{"formula": "Ca2Zn16Al", "sg": "R3m", "xc": "r2SCAN", "unit cell volume (hexagonal axes) [Å³]": 904.6, "number of atoms in the cell": 57, "volume per atom [Å³]": 15.87}
{"formula": "TiTaFe6", "sg": "P-6m2, no. 187", "xc": "r2SCAN", "unit cell volume [Å³]": 103.5, "number of formula units Z": 1}
{"formula": "NaLi(BF4)2", "sg": "I-4, no. 82", "xc": "r2SCAN", "unit cell volume [Å³]": 243.8, "number of formula units Z": 2}
{"formula": "C3H8AgN5O2", "sg": "P2_1, no. 4", "xc": "r²SCAN+rVV10", "unit cell volume (38 atoms) [Å³]": 358.7}
{"formula": "Au3Ni3Sn2", "sg": "P-6m2, no. 187", "xc": "PBEsol", "unit cell volume [Å³]": 126.1, "number of formula units Z": 1}
{"formula": "CdZn2As2", "sg": "P-42m", "xc": "PBEsol", "unit cell volume (10 atoms) [Å³]": 216.7}
{"formula": "Cu2Ge2O5", "sg": "R-3m, no. 166", "xc": "r2SCAN", "unit cell volume (hexagonal axes, 27 atoms) [Å³]": 345.9}
{"formula": "AgLaZnIn2", "sg": "I4mm, no. 107", "xc": "AM05", "unit cell volume (Z = 2) [Å³]": 228.5}
{"formula": "YZrIn2", "sg": "Fm-3m, no. 225", "xc": "r²SCAN+D3(BJ)-ATM", "unit cell volume (16 atoms) [Å³]": 382.4}
{"formula": "In3BN4", "sg": "Pm, no. 6", "xc": "PBEsol", "unit cell volume (8 atoms) [Å³]": 102.2}
{"formula": "C4H6N2S2Ge", "sg": "Pmmn", "xc": "HSE06+D3", "unit cell volume (Z = 2) [Å³]": 418.4}
{"formula": "Be3CdSeTe3", "sg": "R3m, no. 160", "xc": "TM", "unit cell volume (hexagonal axes, Z = 3) [Å³]": 560.5, "volume per atom [Å³]": 23.35}